Computed values

trigonal WVN (space group P31m) by DFT (PBEsol) -> elastic stiffness constant C33 445.7 GPa, elastic stiffness constant C44 182.6 GPa, isotropic Poisson ratio (VRH) 0.288, longitudinal sound velocity vl (polycrystalline) 6.570 km s⁻¹, polycrystalline shear wave velocity 3.583 km s⁻¹, elastic-constant Debye temperature TD 532.2 K